DFT results

| compound | space group | case | theory | result |
|---|---|---|---|---|
| cubic Ba2LuSbO6 | Fm-3m, #225 | (211) facet | DFT-r2SCAN | surface energy 1.6 J/m² |
| rhombohedral cesium lithium scandium chloride Cs2LiScCl6 | R-3m, #166 | V_Cl, Wyckoff position 18h (0.16, 0.84, 0.46), at the chemical potential limit most favourable to the defect | r2SCAN+rVV10 with HSE06 band edges | formation energy with Fermi level at valence band top (charge +1) -3.65 eV; formation energy with Fermi level at valence band top (charge 0) 0.93 eV |
| Ag2SiTeS4 | P1 | - | r2SCAN+rVV10 | nearest neighbours (Si–S) 2.11 Å; nearest neighbours (Ag–S) 2.43 Å; nearest neighbours (Te–S) 2.51 Å |
| triclinic Mn6Ga29 intermetallic | P-1, #2 | neutral V_Mn, 2i site at (0.0, 0.34, 0.34), Mn-rich conditions | DFT-r2SCAN | unrelaxed formation energy 1.87 eV; change of net moment 1.5 μB |